First-principles data

lanthanum diphosphide in Cc, no. 9 | r2SCAN (remark: signs depend on the cell's orientation) | Pockels coefficient (r11): 2.55 pm/V | Pockels coefficient (r33): -1.74 pm/V | Pockels coefficient (r42): 1.20 pm/V | Pockels coefficient (r62): 1.00 pm/V | Pockels coefficient (r23): 0.97 pm/V | Pockels coefficient (r21): 0.79 pm/V
BaAgF6 in P-1 | r2SCAN | elastic constant (C24): 3.8 GPa | elastic constant (C25): 6.5 GPa | elastic constant (C26): 0.5 GPa | elastic constant (C34): 9.6 GPa | elastic constant (C35): 4.0 GPa | elastic constant (C36): 5.2 GPa
Ba2OS in Pmn2_1, no. 31 | r2SCAN+rVV10 and r2SCAN (remark: signs depend on the cell's orientation) | piezoelectric strain coefficient (d15): 7.1 pC/N | piezoelectric strain coefficient (d24): 2.9 pC/N | piezoelectric strain coefficient (d31): 3.2 pC/N | piezoelectric strain coefficient (d32): 7.9 pC/N | piezoelectric strain coefficient (d33): -17.7 pC/N
ScMn5Al7 in Imm2, no. 44 | r2SCAN | resistivity times mean free path along worst axis: 48.3 ×10⁻¹⁶ Ω m²
Sr3YAl8 in R3m, Al migration by the vacancy mechanism, path: the easiest that leads in all three directions | r2SCAN on a learned potential's paths | migration barrier in all three directions: 1.23 eV
Ca2FeRuB2 in P-4m2 | r2SCAN+rVV10 | interband ε2 (3 eV): 7.9 | interband ε2 (5 eV): 5.3
Ti4MoSe4 in I4/m, no. 87 | r2SCAN | states at the Fermi level: 0.44 per eV per atom
Ag4Au2TaNbS8 in P-4m2, no. 115, -3% biaxial strain in the (001) plane, other dimensions held | HSE06 | mean distance to the nearest neighbour: 2.396 Å | shortest distance from S to its first shell of neighbours: 2.329 Å | longest distance from S to its first shell of neighbours: 2.522 Å
TlTmSe2 in R-3m, no. 166, at 300 K | r2SCAN+rVV10 | frequency below which heat is carried in 100 nm grains (50%): 55 cm-1 | frequency below which heat is carried in 100 nm grains (90%): 149 cm-1
β-yttrium(III) fluoride, Ti incorporated on the Y sublattice (Ti_{Y}) | r2SCAN with HSE06 band edges (remark: further charges may be stable) | transition level above valence band (+1/0): 4.64 eV | transition level below conduction band (+1/0): 5.62 eV | transition level above valence band (0/-1): 7.07 eV | transition level below conduction band (0/-1): 3.19 eV
BiZnF5 in C2/c | r2SCAN | mean electron mass: 0.76 m_e
Hf4TiNbN6 in P3m1, no. 156, +3.6% shear strain between [0001] and [1-100] | LDA | calculated band gap: 0.0 eV
VSi2O6 in C2/c, no. 15 | r2SCAN+U | volume: 11 Å³/atom
Ga2Ge2O7 in P21/c, holes | r2SCAN + SOC | Seebeck coefficient at 900 K (doping 1e+18 per cm³): 868 μV/K | Seebeck coefficient at 900 K (doping 1e+19 per cm³): 670 μV/K | Seebeck coefficient at 900 K (doping 1e+20 per cm³): 471 μV/K | Seebeck coefficient at 900 K (doping 1e+21 per cm³): 272 μV/K
Sm2Te5 in Cmcm, no. 63 | r2SCAN+rVV10 | unscreened plasma energy of free electrons: 5.59 eV | least unscreened plasma energy over polarisations: 0.12 eV | lowest plasmon: 2.24 eV | width of clear window above plasmon: 0.00 eV | sunlight absorbed by an opaque piece: 46 %
Sc4Ir2In5 in P2/m, no. 10 | r2SCAN | colour CIELAB (L*): 79 | colour CIELAB (a*): 0.00 | colour CIELAB (b*): 6 | colour CIELAB (C*): 6